At the r2SCAN+rVV10 level, monoclinic BeTlNaCl$_4$ (P2$_1$/m) shows a Tl 6s orbital occupancy per atom of 1.9, a band center ε_6s − E$_{VBM}$ of occupied Tl states of -2.65 eV, a Tl 6p orbital occupancy per atom of 0.7, a Cl 3p orbital occupancy per atom of 5.5 and a band center ε_3p − E$_{VBM}$ of occupied Cl states of -1.71 eV. According to r2SCAN, cubic AgRuLa$_4$ (F-43m) has a La 5d orbital occupancy per atom of 2.2, an occupied La 5d band center relative to the Fermi level of -1.49 eV, a La 4f orbital occupancy per atom of 0.2, an occupied La 4f band center relative to the Fermi level of -1.40 eV, a Ru 4d orbital occupancy per atom of 7.3 and an occupied Ru 4d band center relative to the Fermi level of -2.17 eV. According to r2SCAN, orthorhombic RuCo$_2$Sc$_6$ (Immm) has a Sc 3d orbital occupancy per atom of 1.9, an occupied Sc 3d band center relative to the Fermi level of -1.50 eV, a Co 3d orbital occupancy per atom of 8.0, an occupied Co 3d band center relative to the Fermi level of -1.74 eV, a Ru 4d orbital occupancy per atom of 7.6 and an occupied Ru 4d band center relative to the Fermi level of -1.90 eV. At the r2SCAN+U level, trigonal CrPbAsO$_6$ (P312) shows an As 4s orbital occupancy per atom of 0.7, a band center ε_4s − E$_{VBM}$ of occupied As states of -9.97 eV, an As 4p orbital occupancy per atom of 1.1, a band center ε_4p − E$_{VBM}$ of occupied As states of -6.24 eV, an O 2p orbital occupancy per atom of 4.8 and a band center ε_2p − E$_{VBM}$ of occupied O states of -3.66 eV. According to r2SCAN, KLiGa₂H₈ (#148) has a K 3p orbital occupancy per atom of 6.0, a band center ε_3p − E$_{VBM}$ of occupied K states of -12.09 eV, a Ga 4s orbital occupancy per atom of 0.9, a band center ε_4s − E$_{VBM}$ of occupied Ga states of -5.58 eV, a Ga 4p orbital occupancy per atom of 2.1 and a band center ε_4p − E$_{VBM}$ of occupied Ga states of -1.11 eV. At the r2SCAN level, tetragonal IrCrZnO$_6$ (P4$_2$nm) shows a Zn 3d orbital occupancy per atom of 9.9, an occupied Zn 3d band center relative to the Fermi level of -5.17 eV, a Cr 3d orbital occupancy per atom of 4.0, an occupied Cr 3d band center relative to the Fermi level of -3.17 eV, an Ir 5d orbital occupancy per atom of 6.2 and an occupied Ir 5d band center relative to the Fermi level of -4.89 eV. At the r2SCAN level, orthorhombic WSr$_3$N$_4$ (Pbca) shows a W 5d orbital occupancy per atom of 3.6, a band center ε_5d − E$_{VBM}$ of occupied W states of -2.98 eV, a N 2p orbital occupancy per atom of 4.4 and a band center ε_2p − E$_{VBM}$ of occupied N states of -1.58 eV. At the r2SCAN level, cubic GaW$_3$ (Pm-3n) shows a W 5d orbital occupancy per atom of 5.0, an occupied W 5d band center relative to the Fermi level of -3.10 eV, a Ga 4s orbital occupancy per atom of 1.1, an occupied Ga 4s band center relative to the Fermi level of -8.33 eV, a Ga 4p orbital occupancy per atom of 2.5 and an occupied Ga 4p band center relative to the Fermi level of -4.18 eV. At the r2SCAN level, tetragonal Bi$_8$Ni$_8$SI (P4) shows an I 5p orbital occupancy per atom of 5.5 and an occupied I 5p band center relative to the Fermi level of -1.53 eV. At the r2SCAN+U level, PuBrF2 (Cmcm) shows a F 2p orbital occupancy per atom of 5.5 and a band center ε_2p − E$_{VBM}$ of occupied F states of -5.76 eV. At the r2SCAN level, tetragonal GaGe$_2$Si (I-42d) shows a Ga 4s orbital occupancy per atom of 1.1, an occupied Ga 4s band center relative to the Fermi level of -6.34 eV, a Ga 4p orbital occupancy per atom of 1.9, an occupied Ga 4p band center relative to the Fermi level of -3.23 eV, a Ge 4s orbital occupancy per atom of 1.3 and an occupied Ge 4s band center relative to the Fermi level of -8.50 eV. According to r2SCAN, Mg3Ga2Al3 (P63/mmc) has a Ga 4s orbital occupancy per atom of 1.4, an occupied Ga 4s band center relative to the Fermi level of -5.79 eV, a Ga 4p orbital occupancy per atom of 2.8, an occupied Ga 4p band center relative to the Fermi level of -2.90 eV, an Al 3p orbital occupancy per atom of 2.5 and an occupied Al 3p band center relative to the Fermi level of -4.06 eV. According to r2SCAN, SrRuAsF (P4/nmm) has a Ru 4d orbital occupancy per atom of 7.5, an occupied Ru 4d band center relative to the Fermi level of -2.29 eV, an As 4s orbital occupancy per atom of 1.6, an occupied As 4s band center relative to the Fermi level of -11.61 eV, an As 4p orbital occupancy per atom of 3.7 and an occupied As 4p band center relative to the Fermi level of -3.81 eV. At the r2SCAN level, ZrV4B2 (Cmmm) shows a Zr 4d orbital occupancy per atom of 3.0, an occupied Zr 4d band center relative to the Fermi level of -2.52 eV, a V 3d orbital occupancy per atom of 4.0, an occupied V 3d band center relative to the Fermi level of -1.62 eV, a B 2p orbital occupancy per atom of 2.6 and an occupied B 2p band center relative to the Fermi level of -3.09 eV. According to r2SCAN, tetragonal AlZn$_2$AgS$_4$ (I-42m) has an Ag 4d orbital occupancy per atom of 9.8, a band center ε_4d − E$_{VBM}$ of occupied Ag states of -2.58 eV, a Zn 3d orbital occupancy per atom of 10, a band center ε_3d − E$_{VBM}$ of occupied Zn states of -6.36 eV, an Al 3p orbital occupancy per atom of 1.6 and a S 3p orbital occupancy per atom of 5.0. At the r2SCAN level, tetragonal Ti$_2$Pu$_2$O$_5$Se$_2$ (I4/mmm) shows an O 2p orbital occupancy per atom of 4.8, an occupied O 2p band center relative to the Fermi level of -5.28 eV, a Se 4p orbital occupancy per atom of 4.4 and an occupied Se 4p band center relative to the Fermi level of -2.73 eV. According to r2SCAN, tetragonal SnPt$_2$LaSb (P4/nmm) has a Sb 5p orbital occupancy per atom of 3.4 and an occupied Sb 5p band center relative to the Fermi level of -4.15 eV. According to r2SCAN, MgPdF6 (P-31c) has a Pd 4d orbital occupancy per atom of 7.5, a band center ε_4d − E$_{VBM}$ of occupied Pd states of -3.43 eV, a F 2p orbital occupancy per atom of 5.6 and a band center ε_2p − E$_{VBM}$ of occupied F states of -2.74 eV. At the r2SCAN+U level, triclinic MnF$_3$ (P-1) shows a Mn 3d orbital occupancy per atom of 4.7, a band center ε_3d − E$_{VBM}$ of occupied Mn states of -3.89 eV, a F 2p orbital occupancy per atom of 5.6 and a band center ε_2p − E$_{VBM}$ of occupied F states of -4.08 eV. At the r2SCAN+rVV10 level, monoclinic Pt$_2$MnTe$_6$ (C2/m) shows a Mn 3d orbital occupancy per atom of 5.5, an occupied Mn 3d band center relative to the Fermi level of -3.53 eV, a Pt 5d orbital occupancy per atom of 8.8, an occupied Pt 5d band center relative to the Fermi level of -4.24 eV, a Te 5s orbital occupancy per atom of 1.9 and an occupied Te 5s band center relative to the Fermi level of -11.62 eV. At the r2SCAN level, monoclinic Ga$_2$ZnLa$_8$ (C2/m) shows a La 5d orbital occupancy per atom of 2.3, an occupied La 5d band center relative to the Fermi level of -1.16 eV, a La 4f orbital occupancy per atom of 0.1, an occupied La 4f band center relative to the Fermi level of -0.76 eV, a Zn 3d orbital occupancy per atom of 9.9 and an occupied Zn 3d band center relative to the Fermi level of -7.16 eV. At the r2SCAN level, Pd8Sn2Te (I4/mmm) shows a Te 5s orbital occupancy per atom of 1.7, an occupied Te 5s band center relative to the Fermi level of -12.94 eV, a Te 5p orbital occupancy per atom of 4.0 and an occupied Te 5p band center relative to the Fermi level of -4.95 eV. At the r2SCAN level, monoclinic RuRb$_4$O$_4$ (C2/m) shows a Rb 4p orbital occupancy per atom of 5.9, a band center ε_4p − E$_{VBM}$ of occupied Rb states of -11.18 eV, a Ru 4d orbital occupancy per atom of 6.0, a band center ε_4d − E$_{VBM}$ of occupied Ru states of -3.16 eV, an O 2p orbital occupancy per atom of 5.1 and a band center ε_2p − E$_{VBM}$ of occupied O states of -2.56 eV. According to r2SCAN, tetragonal Sc$_3$Si (P4$_2$/n) has a Sc 3d orbital occupancy per atom of 1.8, an occupied Sc 3d band center relative to the Fermi level of -1.18 eV, a Si 3p orbital occupancy per atom of 3.5 and an occupied Si 3p band center relative to the Fermi level of -2.43 eV. According to r2SCAN, tetragonal Al$_2$Pd$_9$Sb (P4/mmm) has a Pd 4d orbital occupancy per atom of 9.3, an occupied Pd 4d band center relative to the Fermi level of -2.82 eV, an Al 3p orbital occupancy per atom of 1.9, an occupied Al 3p band center relative to the Fermi level of -3.87 eV, a Sb 5s orbital occupancy per atom of 1.6 and an occupied Sb 5s band center relative to the Fermi level of -9.72 eV. At the r2SCAN level, cubic InRhRuZr (F-43m) shows an In 5s orbital occupancy per atom of 1.1, an occupied In 5s band center relative to the Fermi level of -6.75 eV, an In 5p orbital occupancy per atom of 2.2 and an occupied In 5p band center relative to the Fermi level of -3.51 eV. According to r2SCAN+rVV10, monoclinic C$_{16}$H$_{16}$BrF$_3$O$_2$ (P2$_1$) has a Br 4p orbital occupancy per atom of 5.0, a band center ε_4p − E$_{VBM}$ of occupied Br states of -2.38 eV, a F 2p orbital occupancy per atom of 5.2 and a band center ε_2p − E$_{VBM}$ of occupied F states of -6.33 eV. According to r2SCAN+U, rhombohedral Ga$_3$CoLi$_3$O$_8$ (R-3m) has a Co 3d orbital occupancy per atom of 6.9, a band center ε_3d − E$_{VBM}$ of occupied Co states of -3.26 eV, a Ga 4s orbital occupancy per atom of 0.5, a band center ε_4s − E$_{VBM}$ of occupied Ga states of -5.39 eV, a Ga 4p orbital occupancy per atom of 0.7 and a band center ε_4p − E$_{VBM}$ of occupied Ga states of -3.58 eV. According to r2SCAN+rVV10, Rb3KPd2As2 (Pm) has a Rb 4p orbital occupancy per atom of 6.0, an occupied Rb 4p band center relative to the Fermi level of -12.21 eV, a K 3p orbital occupancy per atom of 6.0, an occupied K 3p band center relative to the Fermi level of -15.03 eV, a Pd 4d orbital occupancy per atom of 9.4 and an occupied Pd 4d band center relative to the Fermi level of -2.31 eV. According to r2SCAN, Zr3CuAl3Ge2 (P-62m) has a Ge 4s orbital occupancy per atom of 1.2, an occupied Ge 4s band center relative to the Fermi level of -9.85 eV, a Ge 4p orbital occupancy per atom of 3.0 and an occupied Ge 4p band center relative to the Fermi level of -3.83 eV. According to r2SCAN, monoclinic CsLiSO$_3$·2H$_2$O (Cm) has a Cs 5p orbital occupancy per atom of 6.0, a band center ε_5p − E$_{VBM}$ of occupied Cs states of -7.20 eV, a H 1s orbital occupancy per atom of 0.4, a band center ε_1s − E$_{VBM}$ of occupied H states of -7.74 eV, a S 3p orbital occupancy per atom of 2.1 and a band center ε_3p − E$_{VBM}$ of occupied S states of -5.06 eV. According to r2SCAN, tetragonal Cu$_2$Y$_3$B$_2$N$_3$ (I4/mmm) has a N 2p orbital occupancy per atom of 4.1 and an occupied N 2p band center relative to the Fermi level of -4.15 eV.